Simulation summary

| Formula | Space group | Case | Functional | Remark | Result |
|---|---|---|---|---|---|
| LiCa3OsO6 | R-3c | Ca and Li on each other's sites, charge: 0 | r²SCAN | - | formation energy of a close antisite pair 1.41 eV |
| SrPdWO6 | P312, No. 149 | - | r²SCAN | - | average on-site IFC (Sr) 92 N/m; average on-site IFC (Pd) 582 N/m; average on-site IFC (W) 526 N/m; average on-site IFC (O) 226 N/m |
| LaY2Mg3RhIr2 | Amm2 | - | r²SCAN | metallic, and in good metals electrons carry most of the heat | Pugh's ductility index (B/G) 2.56; longitudinal acoustic velocity 4.22 km s⁻¹; shear wave velocity 2.14 km s⁻¹; vm 2.39 km s⁻¹; TD 258 K; κph,min 0.62 W/m·K |
| strontium phosphide | I-42d, No. 122 | - | strained cells' stresses (r2SCAN) | - | P-wave modulus M as provided to AMSET 66 GPa |
| CaBi2Se4 | R-3m, No. 166 | - | r2SCAN+rVV10 | - | average QTAIM atomic volume of Ca 13.8 Å3; average QTAIM atomic volume of Bi 24.2 Å3; average QTAIM atomic volume of Se 34.0 Å3 |
| Na2U2SnSe6 | C2/m, No. 12 | - | r2SCAN+rVV10 | - | μ0M 0.15 T; spin polarization at the Fermi level 100 % |
| Y3Mg3RhCuAl | P-6 | - | r²SCAN | - | electric field gradient Vzz at Rh 12.3 ×10²¹ V/m²; η of the EFG at Rh 0.00; electric field gradient Vzz at Cu 2.11 ×10²¹ V/m²; η of the EFG at Cu 0.00; Cu quadrupolar coupling magnitude 11.2 MHz; highest ν_NQR(Cu) 5.60 MHz |
| Y2Ni3PdGe4 | P-4m2 | - | r²SCAN | - | electron-phonon resistivity at 300 K 23 micro-ohm cm |
| SrCa3S4 | P4/mmm | +0.75% uniaxial strain along [110] | HSE | - | wavenumber of the lowest-lying optical phonon at the Brillouin zone centre (negative if imaginary) 74.87 cm^-1 |
| Co2Ni2InSb | P-6m2, No. 187 | - | GGA-PBEsol | not the ground state | vt (polycrystal) 2.216 km s⁻¹; Debye characteristic temperature from elastic data 313.1 K |
| C11H24Cl6Ga2Te2 | P-1 | - | LDA | doubtful: it includes the strain energy of another functional's geometry | E_f -0.4 eV/atom |
| Al4P2AsSb | Amm2, No. 38 | - | GGA-PBEsol | - | wavenumber of the lowest-lying optical phonon at the Brillouin zone centre (negative if imaginary) 53.67 cm^-1; mean κ_lat (T = 300 K) 30.25 W/m·K; mean phonon thermal conductivity κph at room temperature, excluding phonon-isotope scattering 30.72 W/m·K |
| O3-NaRhO2 | - | - | r2SCAN + SOC | The undoped crystal's own electrons and holes change the coefficient by 10 μV/K or more up to 10¹⁸ per cm³ at 900 K, and the second set's often at heavier doping and lower temperature too. Those values hang on the gap, and on giving electrons and holes the same relaxation time. r2SCAN usually makes a gap too narrow. HSE06 gives these bands a gap of 3.22 eV; The holes are so heavy that they may hop rather than move in bands, which the calculation assumes | intrinsic Seebeck coefficient at 900 K with DOS scattering -908 uV/K |
| LiGaTi2O6 | Cm, No. 8 | - | GGA-PBEsol | - | compression modulus 128 GPa |
| Mn3ZnS2Te2 | Pm | +3.6% shear strain between [001] and [010] | revPBE0 | - | largest on-site spin moment 4.512 Bohr magnetons |
| Sr2Ca3As4 | P21/c | at 300 K | r2SCAN+rVV10 | - | frequency at which the normalised accumulated lattice thermal conductivity reaches 50% 43 cm^-1; frequency at which the normalised accumulated lattice thermal conductivity reaches 90% 117 cm^-1 |